{"compound": "Be3Li2KP3", "space_group": "P63/mmc", "method": "r²SCAN+rVV10", "net magnetic moment μ [μB per atom]": 0.00}
{"compound": "GaAl2N3", "space_group": "Immm", "system": "on the lattice of Sc2GaN3", "method": "r2SCAN", "frequency of the lowest Γ-point optical mode (negative values denote imaginary frequencies) [cm^-1]": -207.5}
{"compound": "ThGeH", "space_group": "Cmcm", "method": "PBEsol", "ωln [meV]": 18.0, "defect-free London length λL [nm]": 47, "clean-limit coherence length [nm]": 355, "relative width of the superconducting gap distribution on the Fermi surface [%]": 43, "λ × mean-squared phonon energy [meV²]": 925}
{"compound": "MoTaSn2S4", "space_group": "P-6m2", "method": "rev-vdW-DF2", "atomic volume [A^3/atom]": 20.8}